Calculated properties

ScNbGe4 in I422 was studied in GGA-PBEsol, where its unit cell volume equals 221.9 Å³ and its number of formula units Z equals 2.
Ag₂CuPS₄ in I4̄ was studied in r²SCAN, where its unit cell volume equals 317.8 Å³ and its number of atoms in the cell equals 16.
ordered Mg₂Si₀.₂₅Sn₀.₇₅ in Pm3̄m was studied in HSE, where its unit cell volume (12 atoms) equals 295.6 Å³ and its volume per atom equals 24.63 Å³.
SiGeO₄ in P4̄2₁m was studied in SevenNet-0 (machine-learned potential), where its unit cell volume equals 106.0 Å³ and its number of formula units Z equals 2.
BaAuZn₂ in R3̄m was studied in DFT-LDA, where its unit cell volume (hexagonal axes) equals 280.2 Å³ and its number of atoms in the cell equals 12.
LaTiN2 in R-3m was studied in r²SCAN+rVV10, where its unit cell volume (hexagonal axes, Z = 3) equals 154.3 Å³.
Within GGA-PBE, Nb₄ZnAg₂Al₆Si₃ in Pmm2 is found to have a unit cell volume (16 atoms) of 256.1 Å³.
Within r²SCAN, Hf₄NiAs in I422 is found to have a unit cell volume of 220.9 Å³ and a number of atoms in the cell of 12.
Within r²SCAN+rVV10, Ca3Mg2Ni13 in R-3m is found to have a unit cell volume (hexagonal axes, Z = 3) of 734.4 Å³.
Within r²SCAN, Ca₂Au₄Zn₅ in Fmmm is found to have a unit cell volume of 849.2 Å³, a number of formula units Z of 4 and a volume per atom of 19.30 Å³.
Within MACE-MPA-0 (machine-learned potential), RhPt5 in P4/mmm is found to have a unit cell volume of 92.67 Å³ and a number of atoms in the cell of 6.
beta′-AuZn was studied in GGA-PBE, where its unit cell volume (2 atoms) equals 32.10 Å³.
TiSeF₈ in P4₁ was studied in r²SCAN+rVV10, where its unit cell volume equals 649.6 Å³ and its number of formula units Z equals 4.
Within r²SCAN, BaAgAu₂Ga₂ in P3̄m1 is found to have a unit cell volume (Z = 1) of 135.5 Å³.
Rh₂B in Pnnm was studied in r²SCAN, where its unit cell volume (Z = 2) equals 71.58 Å³.
Na₂Li₂TaO₄ in C2/m was studied in PET-OMat-S (machine-learned potential), where its unit cell volume (18 atoms) equals 215.8 Å³.
Within r²SCAN, FePtNi2 in P-3m1 is found to have a unit cell volume of 49.64 Å³, a number of atoms in the cell of 4 and a volume per atom of 12.41 Å³.
Ni₇Al in Fm3̄m was studied in OFR2, where its unit cell volume (32 atoms) equals 339.8 Å³.
Within PET-OMat-S (machine-learned potential), Co₃Zn in R3̄m is found to have a unit cell volume (hexagonal axes, 12 atoms) of 138.5 Å³ and a volume per atom of 11.54 Å³.
Within PET-OMat-S (machine-learned potential), Co₂Pt₃Ni₄ in C2/m is found to have a unit cell volume of 226.0 Å³, a number of atoms in the cell of 18 and a volume per atom of 12.56 Å³.
HgSbAs in R3m was studied in r²SCAN+rVV10, where its unit cell volume (hexagonal axes) equals 258.5 Å³, its number of atoms in the cell equals 9 and its volume per atom equals 28.72 Å³.
NbMoN₂ in P6̄m2 was studied in GGA-PBEsol, where its unit cell volume (4 atoms) equals 41.07 Å³.
Within MACE-MPA-0 (machine-learned potential), KRbSeBr₆ in P4/nmm is found to have a unit cell volume of 633.9 Å³ and a number of formula units Z of 2.
Within GGA-PBE, Pb₄SnSe₅ in I4/mmm is found to have a unit cell volume of 592.2 Å³ and a number of formula units Z of 2.
Within r²SCAN+rVV10, ordered Cs₀.₂₅Rb₀.₅K₀.₂₅S in Pmm2 is found to have a unit cell volume of 293.7 Å³, a number of atoms in the cell of 8 and a volume per atom of 36.71 Å³.
Within BLYP+D3(BJ)+SOC, SbAsN6 in R3 is found to have a unit cell volume (hexagonal axes) of 288.3 Å³ and a number of atoms in the cell of 24.
Ba₂LiAg₃Al₄ in P4̄m2 was studied in GGA-PBEsol, where its unit cell volume (Z = 1) equals 228.8 Å³ and its volume per atom equals 22.88 Å³.
KO in Cmce was studied in mBEEF, where its unit cell volume equals 314.8 Å³, its number of atoms in the cell equals 16 and its volume per atom equals 19.68 Å³.
TaTi₄CN₄ in P3m1 was studied in r²SCAN, where its unit cell volume equals 101.8 Å³, its number of formula units Z equals 1 and its volume per atom equals 10.18 Å³.
Lu₃Ni₂Au in P4/mmm was studied in MACE-MPA-0 (machine-learned potential), where its unit cell volume equals 116.8 Å³ and its number of atoms in the cell equals 6.
bct Si in I4/mmm was studied in r²SCAN, where its unit cell volume (8 atoms) equals 169.8 Å³.
Within WC, Cd₅ZnSSe₅ in R3 is found to have a unit cell volume (hexagonal axes) of 947.5 Å³ and a number of formula units Z of 3.